First-principles data

[DFT (r2SCAN)] WNiIr in No. 44 (remark: metallic, and in good metals electrons carry most of the heat): bulk over shear modulus = 2.34, longitudinal sound speed = 5.32 km/s, transverse sound speed = 2.78 km/s, mean sound speed = 3.10 km/s, Debye temperature = 388 K, minimum lattice thermal conductivity = 1.1 W/(m K)
[DFT (r2SCAN)] Y4HfAs5 in No. 87 (remark: metallic, and in good metals electrons carry most of the heat): bulk over shear modulus = 1.44, longitudinal sound speed = 5.22 km/s, transverse sound speed = 3.13 km/s, mean sound speed = 3.46 km/s, Debye temperature = 360 K, minimum lattice thermal conductivity = 0.78 W/(m K)
[r2SCAN+rVV10] PtP2S6 in No. 146: bulk over shear modulus = 1.69, longitudinal sound speed = 3.78 km/s, transverse sound speed = 2.18 km/s, mean sound speed = 2.42 km/s, Debye temperature = 262 K, minimum lattice thermal conductivity = 0.60 W/(m K)
[DFT (r2SCAN)] La3Pt4Ga7 in No. 12 (remark: metallic, and in good metals electrons carry most of the heat): bulk over shear modulus = 3.23, longitudinal sound speed = 3.76 km/s, transverse sound speed = 1.76 km/s, mean sound speed = 1.98 km/s, Debye temperature = 219 K, minimum lattice thermal conductivity = 0.56 W/(m K)
[DFT (r2SCAN)] Ba2NbO(PO4)2F in No. 4: bulk over shear modulus = 1.70, longitudinal sound speed = 4.44 km/s, transverse sound speed = 2.55 km/s, mean sound speed = 2.83 km/s, Debye temperature = 339 K, minimum lattice thermal conductivity = 0.86 W/(m K)
[DFT (r2SCAN)] Sr2CaAg in No. 62 (remark: metallic, and in good metals electrons carry most of the heat): bulk over shear modulus = 2.21, longitudinal sound speed = 3.04 km/s, transverse sound speed = 1.62 km/s, mean sound speed = 1.81 km/s, Debye temperature = 157 K, minimum lattice thermal conductivity = 0.30 W/(m K)
[DFT (r2SCAN)] Pd9InSn2 in P4/mmm (remark: metallic, and in good metals electrons carry most of the heat): bulk over shear modulus = 3.45, longitudinal sound speed = 4.49 km/s, transverse sound speed = 2.05 km/s, mean sound speed = 2.31 km/s, Debye temperature = 273 K, minimum lattice thermal conductivity = 0.75 W/(m K)
[DFT (r2SCAN)] La8GaAl7O24 in No. 221: bulk over shear modulus = 1.51, longitudinal sound speed = 7.73 km/s, transverse sound speed = 4.59 km/s, mean sound speed = 5.08 km/s, Debye temperature = 681 K, minimum lattice thermal conductivity = 1.9 W/(m K)
[DFT (r2SCAN)] Zr4Pd2In5 in No. 10 (remark: metallic, and in good metals electrons carry most of the heat): bulk over shear modulus = 2.02, longitudinal sound speed = 4.48 km/s, transverse sound speed = 2.44 km/s, mean sound speed = 2.73 km/s, Debye temperature = 294 K, minimum lattice thermal conductivity = 0.68 W/(m K)
[DFT (r2SCAN)] Pd5Zn2In in No. 139 (remark: metallic, and in good metals electrons carry most of the heat): bulk over shear modulus = 2.87, longitudinal sound speed = 4.66 km/s, transverse sound speed = 2.27 km/s, mean sound speed = 2.55 km/s, Debye temperature = 309 K, minimum lattice thermal conductivity = 0.84 W/(m K)
[DFT (r2SCAN)] TaPd9Ga2 in P4/mmm (remark: metallic, and in good metals electrons carry most of the heat): bulk over shear modulus = 2.73, longitudinal sound speed = 4.81 km/s, transverse sound speed = 2.39 km/s, mean sound speed = 2.68 km/s, Debye temperature = 325 K, minimum lattice thermal conductivity = 0.88 W/(m K)
[DFT (r2SCAN)] Mg2CdO3 in Cc: bulk over shear modulus = 3.11, longitudinal sound speed = 6.18 km/s, transverse sound speed = 2.93 km/s, mean sound speed = 3.30 km/s, Debye temperature = 416 K, minimum lattice thermal conductivity = 1.2 W/(m K)
[DFT (r2SCAN)] AuInS2 in No. 194: bulk over shear modulus = 3.97, longitudinal sound speed = 3.74 km/s, transverse sound speed = 1.63 km/s, mean sound speed = 1.84 km/s, Debye temperature = 190 K, minimum lattice thermal conductivity = 0.47 W/(m K)
[DFT (r2SCAN)] NiCu3 in No. 62 (remark: metallic, and in good metals electrons carry most of the heat): bulk over shear modulus = 2.82, longitudinal sound speed = 5.33 km/s, transverse sound speed = 2.62 km/s, mean sound speed = 2.94 km/s, Debye temperature = 392 K, minimum lattice thermal conductivity = 1.2 W/(m K)
[DFT (r2SCAN)] Mg2Pd4Ga3 in No. 12 (remark: metallic, and in good metals electrons carry most of the heat): bulk over shear modulus = 3.02, longitudinal sound speed = 4.33 km/s, transverse sound speed = 2.07 km/s, mean sound speed = 2.33 km/s, Debye temperature = 278 K, minimum lattice thermal conductivity = 0.76 W/(m K)
[DFT (r2SCAN)] SnAs2O7 in No. 14: bulk over shear modulus = 1.04, longitudinal sound speed = 4.32 km/s, transverse sound speed = 2.80 km/s, mean sound speed = 3.08 km/s, Debye temperature = 380 K, minimum lattice thermal conductivity = 0.95 W/(m K)
[DFT (r2SCAN)] Y7Fe4C9 in No. 12 (remark: metallic, and in good metals electrons carry most of the heat): bulk over shear modulus = 1.84, longitudinal sound speed = 6.16 km/s, transverse sound speed = 3.46 km/s, mean sound speed = 3.85 km/s, Debye temperature = 465 K, minimum lattice thermal conductivity = 1.2 W/(m K)
[DFT (r2SCAN)] CaIn4Sn in Cmcm (remark: metallic, and in good metals electrons carry most of the heat): bulk over shear modulus = 4.25, longitudinal sound speed = 2.93 km/s, transverse sound speed = 1.24 km/s, mean sound speed = 1.40 km/s, Debye temperature = 140 K, minimum lattice thermal conductivity = 0.34 W/(m K)
[DFT (r2SCAN)] CaRuSi in No. 129 (remark: metallic, and in good metals electrons carry most of the heat): bulk over shear modulus = 1.51, longitudinal sound speed = 5.40 km/s, transverse sound speed = 3.20 km/s, mean sound speed = 3.55 km/s, Debye temperature = 389 K, minimum lattice thermal conductivity = 0.89 W/(m K)
[DFT (r2SCAN)] La12InSn3 in P4/mmm (remark: metallic, and in good metals electrons carry most of the heat): bulk over shear modulus = 1.61, longitudinal sound speed = 3.25 km/s, transverse sound speed = 1.89 km/s, mean sound speed = 2.10 km/s, Debye temperature = 196 K, minimum lattice thermal conductivity = 0.39 W/(m K)
[DFT (r2SCAN)] Y4CuAg2Zn in No. 166 (remark: metallic, and in good metals electrons carry most of the heat): bulk over shear modulus = 2.16, longitudinal sound speed = 4.25 km/s, transverse sound speed = 2.28 km/s, mean sound speed = 2.54 km/s, Debye temperature = 267 K, minimum lattice thermal conductivity = 0.61 W/(m K)
[r2SCAN+rVV10] C4H5ON2Br in No. 2: bulk over shear modulus = 2.29, longitudinal sound speed = 3.07 km/s, transverse sound speed = 1.61 km/s, mean sound speed = 1.81 km/s, Debye temperature = 244 K, minimum lattice thermal conductivity = 0.72 W/(m K)
[r2SCAN+rVV10] NaAuI6 in No. 2: bulk over shear modulus = 2.07, longitudinal sound speed = 1.75 km/s, transverse sound speed = 0.95 km/s, mean sound speed = 1.06 km/s, Debye temperature = 92 K, minimum lattice thermal conductivity = 0.17 W/(m K)
[DFT (r2SCAN)] TiTaCr in Imma (remark: metallic, and in good metals electrons carry most of the heat): bulk over shear modulus = 2.75, longitudinal sound speed = 4.53 km/s, transverse sound speed = 2.24 km/s, mean sound speed = 2.52 km/s, Debye temperature = 296 K, minimum lattice thermal conductivity = 0.78 W/(m K)
[DFT (r2SCAN)] Cu6Hg3Sb4S12 in No. 146: bulk over shear modulus = 2.43, longitudinal sound speed = 4.00 km/s, transverse sound speed = 2.06 km/s, mean sound speed = 2.31 km/s, Debye temperature = 246 K, minimum lattice thermal conductivity = 0.58 W/(m K)
[DFT (r2SCAN)] SrCuSn4 in No. 11 (remark: metallic, and in good metals electrons carry most of the heat): bulk over shear modulus = 2.56, longitudinal sound speed = 3.37 km/s, transverse sound speed = 1.71 km/s, mean sound speed = 1.91 km/s, Debye temperature = 192 K, minimum lattice thermal conductivity = 0.43 W/(m K)
[r2SCAN+U] BaMn(PO4)2 in No. 12: bulk over shear modulus = 1.49, longitudinal sound speed = 6.01 km/s, transverse sound speed = 3.57 km/s, mean sound speed = 3.95 km/s, Debye temperature = 500 K, minimum lattice thermal conductivity = 1.3 W/(m K)
[r2SCAN+rVV10] SnTa2Te4 in No. 14: bulk over shear modulus = 1.65, longitudinal sound speed = 2.87 km/s, transverse sound speed = 1.66 km/s, mean sound speed = 1.85 km/s, Debye temperature = 181 K, minimum lattice thermal conductivity = 0.37 W/(m K)
[DFT (r2SCAN)] ScInF6 in No. 148: bulk over shear modulus = 0.56, longitudinal sound speed = 3.40 km/s, transverse sound speed = 2.47 km/s, mean sound speed = 2.67 km/s, Debye temperature = 320 K, minimum lattice thermal conductivity = 0.75 W/(m K)
[DFT (r2SCAN)] BaZnPb in No. 194 (remark: metallic, and in good metals electrons carry most of the heat): bulk over shear modulus = 1.36, longitudinal sound speed = 3.14 km/s, transverse sound speed = 1.91 km/s, mean sound speed = 2.12 km/s, Debye temperature = 196 K, minimum lattice thermal conductivity = 0.38 W/(m K)
[DFT (r2SCAN)] Ca4AgAuN2 in No. 38: bulk over shear modulus = 1.73, longitudinal sound speed = 4.56 km/s, transverse sound speed = 2.61 km/s, mean sound speed = 2.90 km/s, Debye temperature = 318 K, minimum lattice thermal conductivity = 0.74 W/(m K)
[DFT (r2SCAN)] Sc7Cl12 in No. 146: bulk over shear modulus = 1.40, longitudinal sound speed = 4.76 km/s, transverse sound speed = 2.88 km/s, mean sound speed = 3.18 km/s, Debye temperature = 333 K, minimum lattice thermal conductivity = 0.72 W/(m K)